{"formula": "SrAl2SnS6", "sg": "C2/c", "xc": "r2SCAN+rVV10", "first-neighbor distance r(Al–S) [Å]": 2.21, "first-neighbor distance r(Sn–S) [Å]": 2.51, "first-neighbor distance r(Sr–S) [Å]": 3.02}
{"formula": "PbHfBr6", "sg": "C2/m", "xc": "r2SCAN+rVV10", "first-neighbor distance r(Hf–Br) [Å]": 2.59, "first-neighbor distance r(Pb–Br) [Å]": 3.00}